Calculated properties

r2SCAN+U gives AlCrGeO6 (space group P42nm) (at 600 K) a heat-carrier mean free path (median) of 20 nm, a median speed of heat-carrying phonons of 4.9 km/s and a median lifetime of the phonons responsible for heat conduction of 3.3 ps.